First-principles data

DFT (PBEsol) gives MoSi2-type AlAu2 (space group I4/mmm) a mean density of states in a window of roughly ±0.2 eV centred on EF of 0.236 states/eV per atom, a mean carrier speed at the Fermi energy of 11.58 10⁵ m/s, a modulus of rigidity (Hill average) of 30.32 GPa, a VRH Young's modulus of 85.38 GPa, a C11 of 165.2 GPa and a C12 of 144.1 GPa.
r²SCAN+rVV10 predicts that monoclinic Br2 C1 O2 (space group C2/m) has a calculated density of 2.76 g/cm^3 and a cohesive energy per atom of 4.03 eV atom⁻¹.